Calculated properties

r²SCAN gives ScSiSe [P4/nmm] a density of 4.47 g/cm³, a cohesive energy of 4.87 eV/atom and a states at Fermi level of 0.352 per eV per atom.
r²SCAN gives BaBiSbO6 [P312] a density of 6.245 g/cm³, a mean distance to the nearest neighbour of 2.096 Å, a lattice constant a of 5.475 Å, a lattice constant c of 5.778 Å, a mean distance from Sb to its 6 nearest neighbours of 2.003 Å and a mean distance from Bi to its 6 nearest neighbours of 2.115 Å.
r²SCAN+rVV10 gives Ta<sub>13</sub>W<sub>6</sub>Tl [P4/nmm] a density of 17.27 g/cm³, an energy above competing phases of 52 meV/atom, a cohesive energy of 8.08 eV/atom and a states at Fermi level of 0.84 per eV per atom.
r²SCAN gives CrGeO<sub>3</sub> [P-31m] a density of 4.61 g/cm³, an energy above competing phases of 24 meV/atom and a cohesive energy of 5.19 eV/atom.
r²SCAN gives a-MoCoWB (atomic ratio Mo:Co:W:B = 44:10:6:40) (remark: a learned potential made the glass) a density of 9.31 g/cm³.
r²SCAN gives oP10-FeB<sub>4</sub> a density of 4.63 g/cm³, an energy above competing phases of 14 meV/atom, a cohesive energy of 5.98 eV/atom and a states at Fermi level of 0.29 per eV per atom.
rev-vdW-DF2 gives VSn<sub>2</sub>PtTe<sub>8</sub> [P3m1] a density of 7.328 g/cm³, a mean distance to the nearest neighbour of 2.862 Å, a lattice constant a of 4.058 Å, a lattice constant c of 23.91 Å and a mean distance from the V site to its 6 nearest neighbours of 2.768 Å.
r²SCAN gives BaLa<sub>2</sub>O<sub>4</sub> [Fd-3m] a density of 5.51 g/cm³, an energy above competing phases of 22 meV/atom and a cohesive energy of 6.45 eV/atom.
r²SCAN gives Sc<sub>2</sub>SbTe [R-3m] a density of 5.512 g/cm³, a mean distance to the nearest neighbour of 2.920 Å, a lattice constant a of 4.160 Å, a lattice constant c of 20.46 Å and a mean distance from the Te site to its 6 nearest neighbours of 2.999 Å.
r²SCAN+rVV10 predicts that BaDyAuSe<sub>3</sub> [Cmcm] has a density of 7.73 g/cm³ and an energy above competing phases of 13 meV/atom.
r²SCAN+D3(BJ) predicts that IFCl<sub>2</sub> [P-1] has a density of 3.420 g/cm³, a mean distance to the nearest neighbour of 2.228 Å, a lattice constant a of 5.519 Å, a lattice constant b of 5.522 Å, a lattice constant c of 7.562 Å and a mean distance from the F site to its first shell of neighbours of 1.950 Å.
r²SCAN predicts that Y<sub>4</sub>VP<sub>2</sub>Se [P2/m] has a density of 4.710 g/cm³, a mean distance to the nearest neighbour of 2.827 Å, a lattice constant a of 7.094 Å, a lattice constant b of 4.001 Å, a lattice constant c of 7.140 Å and a β of the conventional cell of 107.7 °.